DFT results

HSE gives Ce(BH4)3 in Fm-3c a theoretical E<sub>g</sub>^dir of 4.26 eV.